{"compound": "Ag2Zn(CO3)2", "space_group": "R-3", "method": "r²SCAN", "in-plane (ab) hole effective mass [m_0]": 5.0, "hole effective mass along the c axis [m_0]": 11}
{"compound": "C6H8N2O4S", "space_group": "P21/m", "method": "r²SCAN+rVV10", "electric field gradient Vzz at S [×10²¹ V/m²]": 18.7, "EFG asymmetry (S)": 0.77, "magnitude of CQ(S) [MHz]": 31.4, "highest-frequency S NQR line [MHz]": 17.2}
{"compound": "KPu2Br5", "space_group": "Immm", "method": "HSE06", "calculated lowest direct bandgap [eV]": 0.75}
{"compound": "Zr3Co2RhGa3", "space_group": "P-62m", "method": "r²SCAN", "absorption cross section per unit volume of a small sphere in water from 400 to 700 nm [μm²/μm³]": 10, "absorption cross section per unit volume of a small sphere in water from 700 to 1350 nm [μm²/μm³]": 3.7}
{"compound": "HfO2", "space_group": "Pca2_1", "method": "Boltzmann equation in r²SCAN", "wave-like tunneling fraction of the lattice thermal conductivity at 300 K from the Boltzmann transport equation with r2SCAN [%]": 3.39, "κL anisotropy (max/min) at 300 K from the r²SCAN phonon BTE": 1.20, "lattice contribution to the thermal conductivity along the least conducting axis at 300 K, calculated by solving the BTE with the r²SCAN functional [W/(m K)]": 10.26, "r2SCAN Boltzmann-equation mean phonon linewidth relative to frequency at 300 K [%]": 1.66, "κl,avg (300 K, phonon BTE, r2SCAN) [W/(m K)]": 11.02, "r²SCAN κl,avg at T = 300 K and grain size d = 20 nm [W/(m K)]": 4.52, "experiment": "HfO2 (phase not stated): thermal conductivity = 1.14 W/(m K) (298 to 698 K)"}
{"compound": "Lu2HgO4", "space_group": "P-3m1", "method": "r²SCAN", "calculated band-gap energy [eV]": 2.7}
{"compound": "Ag3ZnAl2", "space_group": "Imma", "method": "r²SCAN", "4d orbital population per Ag atom (occupied states)": 9.8, "occupied Ag 4d band centre relative to EF [eV]": -5.93, "3d orbital population per Zn atom (occupied states)": 10, "occupied Zn 3d band centre relative to EF [eV]": -8.07, "3p orbital population per Al atom (occupied states)": 2.7, "occupied Al 3p band centre relative to EF [eV]": -4.07}
{"compound": "NiPdB", "space_group": "Fdd2", "method": "r²SCAN", "average atomic basin volume of nickel from Bader analysis [Å³]": 10.3, "average atomic basin volume of palladium from Bader analysis [Å³]": 14.7, "average atomic basin volume of boron from Bader analysis [Å³]": 7.4}
{"compound": "TbTmAg2O4", "space_group": "P-3m1", "method": "r²SCAN shifted to the HSE06 gap", "remark": "4f levels left out", "direct optical absorption onset E_onset at 1 μm⁻¹ [eV]": 4.66, "calculated onset energy in excess of the band gap Eg [eV]": 0.93, "direct optical absorption onset E_onset at 10 μm⁻¹ [eV]": 4.73, "coefficient of direct absorption for 589 nm light [per μm]": 0.00, "theoretical maximum power conversion efficiency of a 0.5 μm thick solar cell from direct absorption [%]": 0.0}
{"compound": "K6W2O9", "space_group": "Fm-3m", "method": "r²SCAN", "cell volume per atom [A^3/atom]": 25}
{"compound": "Sc3ZrCo", "space_group": "C2/m", "method": "r²SCAN", "magnetisation μ0M [T]": 0.054, "degree of spin polarisation at the Fermi energy [%]": -3}
{"compound": "Mn2TiO4", "space_group": "P4_322", "method": "r²SCAN", "formation energy from the elements [eV per atom]": -2.6, "experiment": "formation enthalpy = -1750 kJ/mol (tetragonal, 298 K)"}
{"compound": "tetracalcium phosphate (Ca4O(PO4)2)", "system": "(0 0 1) surface plane, terminated by a half-occupied layer of Ca2O6 over O", "method": "r²SCAN", "perpendicular relaxation of the outermost calcium atoms away from the slab's central plane [Å]": 0.04}
{"compound": "ZrNb2Si2C5", "space_group": "P3m1", "method": "LDA (VWN)", "DOS near EF (about ±0.2 eV) [states/eV per atom]": 0.344}
{"compound": "HfGeO4", "space_group": "I4_1/amd", "system": "n-type conduction", "method": "HSE06 + SOC", "Seebeck coefficient at 300 K and a carrier concentration of 1e+18 cm⁻³ [μV K⁻¹]": -396, "Seebeck coefficient at 300 K and a carrier concentration of 1e+19 cm⁻³ [μV K⁻¹]": -207, "Seebeck coefficient at 300 K and a carrier concentration of 1e+20 cm⁻³ [μV K⁻¹]": -66}
{"compound": "La3RhIn3Sn2", "space_group": "P-62m", "method": "PBEsol+DMFT", "largest local d moment surviving at long times in the paramagnet [μ_B]": 0.071, "largest equal-time local magnetic moment of any d shell [μ_B]": 1.206, "effective mass enhancement": 1.035}
{"compound": "ZnPd2PtO6", "space_group": "Cmmm", "method": "r²SCAN + SOC", "remark": "The undoped crystal's own electrons and holes change the coefficient by 10 μV/K or more up to 10²⁰ per cm³ at 300 K, up to 10²¹ at 600 K and up to 10²¹ at 900 K, and the second set's often at heavier doping and lower temperature too. Those values hang on the overlap, and on giving electrons and holes the same relaxation time. r2SCAN can close a real gap", "intrinsic a-axis conductivity normalised by the relaxation time τ at 300 K [×10¹⁸ per Ω m s]": 2.3, "intrinsic a-axis conductivity normalised by the relaxation time τ at 600 K [×10¹⁸ per Ω m s]": 5.3, "intrinsic a-axis conductivity normalised by the relaxation time τ at 900 K [×10¹⁸ per Ω m s]": 7.6, "intrinsic σ/τ along b at 300 K [×10¹⁸ per Ω m s]": 2.2, "intrinsic σ/τ along b at 600 K [×10¹⁸ per Ω m s]": 4.3, "intrinsic σ/τ along b at 900 K [×10¹⁸ per Ω m s]": 5.9}
{"compound": "β-Al0.75In0.25GaO3/β-(Al0.75Ga0.25)2O3 interface, strained to β-Al0.5Ga1.5O3 (001)", "method": "a dielectric-dependent hybrid + SOC", "remark": "this method failed a lab check: barrier for holes", "VBO (β-Al0.75In0.25GaO3 − β-(Al0.75Ga0.25)2O3) [eV]": 0.264}
{"compound": "Pb (111) bonded to Mo-terminated MoC (0001)", "method": "r²SCAN+rVV10", "work of separation [J m-2]": 2.39, "Wad (capped at 2γ_metal) [J m-2]": 0.93, "contact angle (CA) [degrees]": 0, "vertical distance across the interface [Å]": 2.44}
{"compound": "ZnScInS4", "space_group": "Imma", "system": "T = 300 K", "method": "r²SCAN", "phononic part of the thermal conductivity for heat flow along the crystallographic a axis [W/(m K)]": 5.9, "lattice thermal conductivity along the b axis [W/(m K)]": 5.1, "lattice part of the thermal conductivity along c [W/(m K)]": 5.3}
{"compound": "BiOCl/BiITe van der Waals heterostructure", "method": "HSE06 with r²SCAN's spin-orbit shift", "calculated bandgap of BiOCl [eV]": 3.51}
{"compound": "Ba8IrAg2Au", "space_group": "P2/m", "method": "r²SCAN", "electric field gradient Vzz at Ag [×10²¹ V/m²]": 2.43, "EFG asymmetry (Ag)": 0.72}
{"compound": "BaCa2AlO4F", "space_group": "I4/mcm", "method": "HSE06+BSE", "lowest direct exciton binding energy [eV]": 0.752, "index of refraction at 589 nm (excitons included)": 1.913}
{"compound": "La3SbN2", "space_group": "Pmmn", "system": "T = 300 K", "method": "r²SCAN", "median free path of the heat carriers [nm]": 13, "median heat-carrier speed [km s⁻¹]": 1.7, "median phonon scattering time for heat-carrying modes [ps]": 8.2}